junction between Hg<sub>0.375</sub>Zn<sub>0.625</sub>S and In<sub>0.375</sub>Ga<sub>0.625</sub>P on a (110) Ge substrate by HSE06 + spin-orbit coupling (remark: this method failed a lab check: barrier for electrons) => CBO (In<sub>0.375</sub>Ga<sub>0.625</sub>P − Hg<sub>0.375</sub>Zn<sub>0.625</sub>S) 0.759 eV
N1 Tc3 in P6<sub>3</sub>/mmc by DFT-r2SCAN => density 10.70 g cm⁻³, cohesion energy 6.04 eV per atom, density of states at the Fermi level 0.645 per eV per atom
Cs2 I6 Te1 in Fm-3m, V<sub>Te</sub> by r2SCAN+rVV10 with HSE06 band edges => unpaired-electron count n<sub>unp</sub> at a net charge of +2 0.00, unpaired-electron count n<sub>unp</sub> at a net charge of +1 1, unpaired-electron count n<sub>unp</sub> at a net charge of 0 0.00, unpaired-electron count n<sub>unp</sub> at a net charge of -1 1
Al4 Ga1 La2 Pt3 in P-4m2 by DFT-r2SCAN => hyperbolic bandwidth 0.00 eV, average imaginary part of the interband relative permittivity (800–2500 nm) 36
Cl1 Np1 O2 in P2<sub>1</sub>/m by r2SCAN+rVV10 => electron effective mass along b 2.7 m_e, electron effective mass along a 2.7 m_e
At6 V1 Zr1 in P-31m, Zr<sub>i</sub><sup>×</sup>, cell size N<sub>atoms</sub> = 24 by r2SCAN+D3(BJ) (remark: doubtful) => calculated largest eigenvalue gap in the neighborhood of the Fermi level 0.269 eV
Cu2(NO3)4·5H2O in C2/c by r2SCAN+rVV10 => NN H–O separation 0.97 Å, NN N–O separation 1.22 Å, NN Cu–O separation 1.95 Å
(100) ordered Ca<sub>3</sub>Ga<sub>0.5</sub>Al<sub>0.5</sub> surface in I4/mmm, thickness t = 13.1 Å by DFT-r2SCAN => work function Φ 3.0 eV
La3 S1 Se2 in I4/mmm by r2SCAN+rVV10 => wavelength at the reflectance minimum 550 nm, reflectivity at the dip wavelength 19 %
As2 Ba1 Cu2 in P4/nmm, [001]–[100] shear strain: +2.4% by HSE03 => average DOS within approximately ±0.2 eV of the Fermi level 0.331 states/eV per atom, strain energy per atom 2.075 meV per atom, τ<sub>shear</sub> 1.380 GPa
Ba3 O9 Sr1 Te2 in P-3m1 by DFT-r2SCAN => imaginary part of the dielectric constant due to interband transitions at 3 eV 0.32, imaginary part of the dielectric constant due to interband transitions at 5 eV 1.5
Zr2N2Te in P63/mmc, at 10 GPa by DFT-r2SCAN => lowest optical-branch frequency at the BZ center (negative for an imaginary mode) 80.13 cm^-1
Mg5HfAu6 in Immm by DFT-r2SCAN => Hf 5d PDOS at E<sub>F</sub> (states/eV/Hf atom) 1.20, Au 5d PDOS at E<sub>F</sub> (states/eV/Au atom) 0.065
Cu2 Pt1 Y5 in I4/mcm by DFT-r2SCAN => main component V<sub>zz</sub> of the EFG tensor at Cu 5.72 ×10²¹ V/m², EFG asymmetry (Cu) 0.88, unsigned quadrupole coupling constant (QCC) of Cu 30.4 MHz, highest-frequency Cu NQR line 17.1 MHz
Cs2RbTl3Cl6 in C2/m by DFT-HSE06 => calculated direct gap E<sub>g</sub>^dir 4.53 eV, calculated band gap with SOC 4.23 eV, calculated min. direct gap (incl. SOC) 4.34 eV
(110) spinel CdSc<sub>2</sub>Se<sub>4</sub> surface, top layer half a layer of Sc, then Se by r2SCAN+rVV10 => filled surface-state level above E<sub>v</sub> 0.24 eV, direction-averaged surface stress (tensile positive) 0.0 N/m